compound  symmetry  method  remark  net moment per formula unit [μB]
trigonal La₈CaSrSi₆O₂₆  P3  DFT-r2SCAN  -  0.00
triclinic TiSrCl₆  P-1  r²SCAN+rVV10  -  0.00
monoclinic CuLaTe₂  P2₁/c  r²SCAN+rVV10  -  0.00
Sc2CuS  Cmcm  DFT-r2SCAN  -  0.00
cubic FeTaAs  F-43m  DFT-r2SCAN  -  0.00
ThCo3  Cmcm  DFT-r2SCAN  -  0.00
orthorhombic ZnLa₃N  Pnma  r²SCAN+rVV10  -  0.00
triclinic Bi₃Sr₅O₁₂  P-1  DFT-r2SCAN  -  0.00
monoclinic VTaGe₂  P2₁  DFT-r2SCAN  the magnetic order is undecided  0.00
Ba2ZnO3  Pnma  DFT-r2SCAN  -  0.00
monoclinic VSeBr  P2₁/m  mTASK  another spin order may be lower  2.00
tetragonal Fe₅BGe₂  I4/mcm  DFT-PBEsol  -  9.25
monoclinic Ti₆LaO₁₂  C2/m  DFT-HSE06  -  1.00
ThPt3B  P4mm  DFT-r2SCAN  -  0.00
tetragonal NiRb₂Br₅  I4mm  DFT-HSE06  -  1.00
rhombohedral Y₂AsI₂  R-3m  optB86b-vdW  -  0.00
monoclinic VTaSnS₆  Cm  MS-B86bl  another spin order may be lower  2.00
trigonal TiBe₂N₂  P-3m1  DFT-r2SCAN  -  0.00
Li4IrGa2  R-3m  DFT-r2SCAN  -  0.00
monoclinic AgB₂F₈  C2/m  r²SCAN+rVV10  -  1.00
CoPd2Ni  P3m1  DFT (LDA)  another spin order may be lower  3.09
CdBe2O3  R-3c  DFT-r2SCAN  -  0.00
rhombohedral Nb₄Tl₄O₁₃  R3m  DFT-HSE06  -  2.00
cubic Mn₂Lu₂O₇  Fd-3m  DFT-r2SCAN  -  6.00